At the HSE06 hybrid DFT level, LuInO₃ [Ibca] shows a total magnetic moment per formula unit of 0.00 Bohr magnetons.

At the GGA-PBEsol level, CoPt₂Ni₉ [P3̄m1] (remark: another spin order may be lower) shows a total magnetic moment per formula unit of 8.2 Bohr magnetons.

According to r2SCAN meta-GGA, Pd₂Cd [Pnma] has a total magnetic moment per formula unit of 0.00 μB.

At the r²SCAN+U level, quadruple perovskite CeCu₃Mn₄O₁₂ shows a total magnetic moment of 11.0 μB per formula unit.

According to r²SCAN+rVV10, PdSeO₃ [C2/m] has a total magnetic moment of 0.00 μB per formula unit.

At the r²SCANh level, Zn₁₂ZrSi₅O₂₄ [P1] shows a total magnetic moment of 0.00 μB/formula unit.

At the r2SCAN meta-GGA level, WRe₂OsN [P6₃mc] shows a total magnetic moment of 0.00 μB per formula unit.

According to DFT-LDA, TiMo2SnS8 [P2/m] has a total magnetic moment per formula unit of 0.00 μB.

According to r2SCAN meta-GGA, CoCu₃Si₈P₁₂ [P1] has a total magnetic moment per formula unit of 0.00 Bohr magnetons.

At the r2SCAN meta-GGA level, Zr6Sb2Se [P-62m] shows a total magnetic moment of 0.00 μB per formula unit.

According to r²SCAN+rVV10, NaF·3H₂O [Cm] has a total magnetic moment of 0.00 μB/formula unit.

At the r²SCAN+rVV10 level, Tl₂Ag₂HfTe₄ [C222] shows a net moment per formula unit of 0.00 μB.

At the r²SCAN+U level, K₂MnV₄O₁₂ [P2₁/c] (remark: the magnetic order is undecided) shows a magnetic moment per formula unit of 5.00 μB.

At the r²SCAN+D4 level, SF₄ [I4̄3m] shows a magnetic moment of 0.00 μB/formula unit.

According to HSE06+D3, Ge2Sb2TeSe4 [P-3m1] has a net moment per formula unit of 0.00 μB.

At the r2SCAN meta-GGA level, Fe₄ZrN₅ [I4̄m2] shows a magnetic moment per formula unit of 0.00 μB.

According to LDA (VWN), RuNiPt₂ [Fm3̄m] (remark: another spin order may be lower) has a magnetic moment of 1.60 μB/formula unit.

At the r2SCAN meta-GGA level, AgV₂S₄ [C2/m] shows a total magnetic moment per formula unit of 3.00 μB.

At the r²SCAN+rVV10 level, BaPd₃O₆ [C2/m] shows a total magnetic moment of 0.00 μB per formula unit.

At the r2SCAN meta-GGA level, Mg₂Ru₃O₈ [C2/m] shows a total magnetic moment per formula unit of 0.00 μB.

At the r²SCAN+rVV10 level, C₂₆H₂₈Cl₂CuN₄O₈ [P1̄] shows a magnetic moment of 1.00 μB/formula unit.

According to r²SCAN+rVV10, Ca₃OBr₆ [P3̄] has a total magnetic moment of 0.00 μB/formula unit.

According to r2SCAN meta-GGA, Mg₄Ta₃Mo₆Ga₂C₆ [C2/m] has a total magnetic moment of 0.00 μB per formula unit.

According to B3LYP, Ga3Al8BiP12 [P1] has a total magnetic moment per formula unit of 0.00 Bohr magnetons.